First-principles data

La2Rh3PdIn2 (P3m1) | r2SCAN | colour CIELAB (L*): 78 | colour CIELAB (a*): -2 | colour CIELAB (b*): 1 | colour CIELAB (C*): 3
intermetallic Pd3PtAg4 (Immm, #71) | r2SCAN | colour CIELAB (L*): 81 | colour CIELAB (a*): 2 | colour CIELAB (b*): 5 | colour CIELAB (C*): 5
indium gallium oxide InGaO2 (R-3m, #166) | r2SCAN | colour CIELAB (L*): 69 | colour CIELAB (a*): -3 | colour CIELAB (b*): -7 | colour CIELAB (C*): 8
calcium copper gold arsenide Ca2Cu3AuAs4 (P-4m2, #115) | r2SCAN | colour CIELAB (L*): 70 | colour CIELAB (a*): 0.00 | colour CIELAB (b*): -2 | colour CIELAB (C*): 2
magnesium iridium aluminum silicide Mg3IrAl3Si2 (P-62m, #189) | r2SCAN | colour CIELAB (L*): 78 | colour CIELAB (a*): -4 | colour CIELAB (b*): 6 | colour CIELAB (C*): 7
intermetallic CaAgGa (Imm2, #44) | r2SCAN | colour CIELAB (L*): 83 | colour CIELAB (a*): -1 | colour CIELAB (b*): 1 | colour CIELAB (C*): 1
strontium gold silicide SrAu6Si2 (P4/mmm, #123) | r2SCAN | colour CIELAB (L*): 81 | colour CIELAB (a*): -1 | colour CIELAB (b*): 3 | colour CIELAB (C*): 4
ScCo2GeC (Cmcm) | r2SCAN | colour CIELAB (L*): 75 | colour CIELAB (a*): 1 | colour CIELAB (b*): 1 | colour CIELAB (C*): 1